Calculated properties

Zn₃PdSc₄(103) slab (P4/mmm, #123); r²SCAN; surface energy γ: 1.53 J/m²
WNbNaO₆ (P-42₁m, #113), +0.5% biaxial strain in the (001) plane; HSE; computed electronic band gap: 3.90 eV
Hg₂CuBS₄ (I-4, #82); Boltzmann equation in r²SCAN; relative coherence contribution to the lattice thermal conductivity at 300 K (BTE, r2SCAN): 19.00 %; ratio of largest to smallest principal lattice thermal conductivity at 300 K from the phonon Boltzmann equation at the r²SCAN level: 1.44; lowest principal lattice thermal conductivity at 300 K from the phonon Boltzmann equation with r2SCAN force constants: 0.60 W m-1 K-1; r2SCAN BTE mode-averaged phonon linewidth normalized by frequency at 300 K: 5.10 %; r2SCAN direction-averaged lattice thermal conductivity κL at 300 K: 0.78 W m-1 K-1
Ra2MgPoO6 (Fm-3m); r²SCAN shifted to the HSE06 gap; static refractive index n(0): 2.09; high-frequency relative permittivity: 4.37; n(589 nm): 2.39; direct optical absorption onset E_onset at 1 μm⁻¹: 2.09 eV; computed absorption onset relative to the band gap: 0.31 eV; direct optical absorption onset E_onset at 10 μm⁻¹: 3.32 eV
BeZrO₃–GaN interface; dielectric-dependent PBE0 (remark: a learned potential made the glass); computed electronic band gap of the insulating layer: 6.055 eV
Cs2SeF2Cl4 (I4/mmm), +2.25% uniaxial strain along [110]; GGA-PBEsol (remark: without LO-TO splitting); highest Γ-point phonon frequency: 451 cm^-1
MoMn2B4 (Immm); r²SCAN; elastic stiffness constant C44: 199 GPa; elastic stiffness constant C55: 211 GPa; elastic stiffness constant C66: 220 GPa
Am₂ThO₆ (P-3m1, #164); r²SCAN; wavelength of the dip in reflectivity: 690 nm; reflectance at the dip: 7 %
KTeOF₃ (Pm, #6); HSEsol; total magnetic moment per atom: 0.00 μB/atom
AgCu₃ (P4/nmm, #129); r²SCAN; plasma frequency along the a axis: 8.8 eV; c-axis plasma frequency: 8.2 eV
Zn2SiO4 (I-42m); GGA-PBEsol; lowest optical phonon frequency at Γ (imaginary shown as negative): 138.2 cm^-1; average ε∞: 3.288; long-wavelength refractive index n∞ averaged over polarisation directions: 1.813; signed birefringence (nε − nω): -0.009 [experimental value: Zn2SiO4 (rhombohedral, R-3): size of the birefringence 0.02; Zn2SiO4 (willemite, R-3): refractive index 1.69 (at 589 nm)]
PdCm₂O₄ (Cmce, #64); HSE; computed electronic band gap: 1.26 eV
In2SeS (R3m), electrons; HSE06 + SOC; Seebeck coefficient (1e+18 cm⁻³ doping, 600 K): -393 μV/K; Seebeck coefficient (1e+19 cm⁻³ doping, 600 K): -368 μV/K; Seebeck coefficient (1e+20 cm⁻³ doping, 600 K): -202 μV/K; Seebeck coefficient (1e+21 cm⁻³ doping, 600 K): -90 μV/K
chalcopyrite-type CuPN₂, -3.6% uniaxial strain along [001]; r²SCAN; computed electronic band gap: 2.04 eV
In₂Se (Pnnm, #58); r²SCAN; electronic DOS in a window of about ±0.4 eV centered on the Fermi energy: 0.285 states/eV per atom
Heusler InMnPd₂; r²SCAN; CIELAB lightness L*: 73; redness (a*): 6; CIELAB yellow-blue coordinate b*: 6; C*ab: 9
HgPbSSe (P3m1, #156); PET-OMAD-S (machine-learned potential); ΔEf: -0.35 eV atom⁻¹
C₂₈H₂₈Br₂Cd₂N₄O₁₀(101) slab (P-1, #2), a half layer of H termination above H, O, H, a half layer of H and 2 H, from the bulk band edges; r²SCAN+rVV10; surface electron affinity χ: 2.73 eV
Bi₂₈Sn₁₁Sr₂₈K₄ (P-4, #81); HSE; computed smallest direct gap: 0.71 eV
PdP3O9 (P-1); r²SCAN (remark: without LO-TO splitting); highest Γ-point phonon frequency: 1240 cm^-1
AuPt₃Ca₂Ge₄ (P-4m2, #115), Bᵢ× defect, 30-atom cell; LDA; electronic DOS in a window of about ±0.4 eV centered on the Fermi energy: 0.419 states/eV per atom
ZnBaH₄ (I4₁/amd, #141); HSE; computed electronic band gap: 2.94 eV
PaYSr₂N₄ (P2/m, #10); r²SCAN; effective mass of electrons in the [101] direction: 0.37 m0; electron effective mass along b: 0.39 m0; electron effective mass me* at 3° to [10−1]: 1.3 m0
TiCrAlC (P-3m1); r²SCAN; average volume per atom: 12.3 Å³/atom
CsScSeTe (R3m); PET-OMat-S (machine-learned potential); K0: 33 GPa
okayamalite (Ca₂SiB₂O₇); r²SCAN; B/G ratio: 1.65; P-wave velocity VP: 9.21 km s⁻¹; speed of sound (transverse waves): 5.33 km s⁻¹; average speed of sound: 5.92 km s⁻¹; Debye temperature TD: 815 K; minimum lattice thermal conductivity: 2.4 W m-1 K-1
Al₃Au₄Mg (I4/mmm, #139); r²SCAN (remark: metallic, and in good metals electrons carry most of the heat); B/G ratio: 6.13; P-wave velocity VP: 3.67 km s⁻¹; speed of sound (transverse waves): 1.34 km s⁻¹; average speed of sound: 1.52 km s⁻¹; Debye temperature TD: 179 K; minimum lattice thermal conductivity: 0.55 W m-1 K-1
AlCuTeS (Cc, #9), V_Cu defect; HSE; acceptor ionization energy (0/-): 0.07 eV; trap depth Ec − Et (0/-): 2.41 eV
Co₃Cr (Pmmn, #59); r²SCAN; electronic DOS at the Fermi energy: 0.72 per eV per atom
melt-quenched amorphous Al₂O₃-TiO₂-ZrO₂-La₂O₃ (28.8 mol% Al₂O₃, 21.9 mol% ZrO₂ and 8.2 mol% La₂O₃, balance TiO₂); r²SCAN+rVV10 (remark: a learned potential made the glass); dens.: 4.391 g/cm3; Young's modulus: 128.768 GPa; mean cationic coordination number ⟨CN⟩: 5.703; mean nearest-neighbour bond distance: 2.051 Å; energy of formation: -3.407 eV atom⁻¹
Ba2ScPaS6 (P21/c); r²SCAN+rVV10; density of states effective mass for electrons: 15 m0; effective conduction band density of states (300 K): 1.4e+21 cm⁻³; spacing of the two lowest CBs: 0.00 eV; hole mass: 2.7 m0; hole density-of-states effective mass: 6.2 m0; NV (300 K): 3.9e+20 cm⁻³
HgPt₄Eu (F-43m, #216); r²SCAN; Eu 5d partial density of states at the Fermi level per eV per Eu atom: 0.16; Eu 4f partial density of states at the Fermi level per eV per Eu atom: 3.19; Pt 5d partial density of states at the Fermi level per eV per Pt atom: 0.37; Hg 5d partial density of states at the Fermi level per eV per Hg atom: 0.007